With r2SCAN+rVV10, we obtain for Ti3S4Se2 (#156) a volume of the unit cell (Z = 1) of 181.9 Å³. With r2SCAN+U, we obtain for LiSr2NiO6 (lithium strontium nickel oxide) (#166) a unit cell volume (hexagonal axes) of 342.3 Å³ and a number of atoms in the cell of 30. With SCAN, we obtain for ZrCrN (P4/nmm) a unit cell volume of 72.47 Å³ and a number of formula units Z of 2. With PET-OMat-S (machine-learned potential), we obtain for HfSi3O8 (#12) a unit cell volume of 218.4 Å³ and a number of formula units Z of 2. Calculations on Hf4S (hafnium sulfide) (#13) with r²SCAN yield a cell volume V of 210.8 Å³ and a number of formula units Z of 2. With GGA-PBEsol, we obtain for V7Rh intermetallic (#139) a cell volume (Z = 2) of 206.2 Å³ and a volume per atom of 12.89 Å³. With r²SCAN, we obtain for CdZnTe2 (cadmium zinc telluride) (#122) a volume of the conventional unit cell of 507.2 Å³ and a number of formula units Z of 4. Calculations on Sr3Co2Rh4Si6 (strontium cobalt rhodium silicide) (#119) with r²SCAN yield a volume of the conventional unit cell (30 atoms) of 525.0 Å³.